Simulation summary

Q: What does DFT (r2SCAN) give for Ba2CuZrN3 [Cmme, orthorhombic]?
A: The cell volume V (28 atoms) is 591.4 Å³.

Task: estimate the revPBE result for GaAl2 [I4/mmm, tetragonal].
Answer: cell volume V (6 atoms) 104.0 Å³ and volume per atom 17.33 Å³

Task: estimate the r2SCAN+rVV10 result for Cu11CoIn4S16 [P-4m2].
Answer: cell volume V (32 atoms) 606.1 Å³ and volume per atom 18.94 Å³

Task: estimate the PET-OMAD-S (machine-learned potential) result for Ta2W3Al6 [Amm2, orthorhombic].
Answer: cell volume V (Z = 2) 340.6 Å³ and volume per atom 15.48 Å³

Q: What does DFT (r2SCAN) give for Ca3PuHf2N6 [C2/m, monoclinic]?
A: The cell volume V (24 atoms) is 328.1 Å³ and the volume per atom is 13.67 Å³.

Task: estimate the r2SCAN+rVV10 result for ZnBe2Se3 [Cmc2_1, orthorhombic].
Answer: cell volume V 448.3 Å³ and number of formula units Z 4

Task: estimate the PET-OMat-S (machine-learned potential) result for K2TiMoO6 [P4/mmm, tetragonal].
Answer: cell volume V (Z = 1) 124.1 Å³ and volume per atom 12.41 Å³

Task: estimate the DFT (LDA) result for BaPdP [P6_3/mmc, hexagonal].
Answer: cell volume V (6 atoms) 138.5 Å³

Q: What does r2SCAN+rVV10 give for Cs2KBiBr6 [P-1, triclinic]?
A: The cell volume V (10 atoms) is 397.3 Å³.

Q: What does DFT (r2SCAN) give for Ca4SeSF4 [C2/m, monoclinic]?
A: The cell volume V is 357.0 Å³, the number of atoms in the cell is 20 and the volume per atom is 17.85 Å³.

Task: estimate the hybrid DFT (HSE06) result for HfWTi2Si4 [Pm, monoclinic].
Answer: cell volume V (Z = 1) 119.2 Å³

Task: estimate the DFT (r2SCAN) result for Ag4PdSn [C2, monoclinic].
Answer: cell volume V 211.6 Å³, number of atoms in the cell 12 and volume per atom 17.64 Å³

Q: What does r2SCAN+rVV10 give for As2Se2S [P21]?
A: The cell volume V is 264.8 Å³ and the number of formula units Z is 2.

Task: estimate the r2SCAN+rVV10 result for AcPd2Pb [Fm-3m].
Answer: cell volume V 371.4 Å³ and number of formula units Z 4

Task: estimate the DFT (r2SCAN) result for Ni2PtF8 [C2/m, monoclinic] (remark: not the ground state).
Answer: cell volume V 257.2 Å³ and number of formula units Z 2

Q: What does PET-OMat-S (machine-learned potential) give for Sc2ZrTiAu8 [I4/mmm]?
A: The cell volume V is 441.4 Å³ and the number of atoms in the cell is 24.